Calculated properties

When Pt4Sn5 (space group No. 194) is calculated with r2SCAN, the interband contribution to ε2 at 3 eV is 14 and the interband contribution to ε2 at 5 eV is 8.2.
We ran HSE06 on YFeGe2O7 (space group C2/m) and found that its theoretical smallest direct band-gap energy Eg,dir is 4.20 eV.